According to r2SCAN, Pt4Ge5 [Pnma] has a volume of the unit cell of 617.4 Å³ and a number of atoms in the cell of 36.
At the PBEsol level, trigonal Ti<sub>2</sub>TaC<sub>2</sub>N [P-3m1] shows a unit cell volume (6 atoms) of 60.67 Å³.
At the r2SCAN+rVV10 level, tetragonal BaSr<sub>2</sub>PdBO<sub>2</sub>N [P4/nmm] shows a volume of the conventional unit cell (Z = 2) of 270.6 Å³ and a volume per atom of 16.91 Å³.
At the PET-OMat-S (machine-learned potential) level, trigonal strontium cobalt gallium oxide (SrCoGaO<sub>6</sub>) [P312] shows a unit cell volume (9 atoms) of 120.0 Å³ and a volume per atom of 13.33 Å³.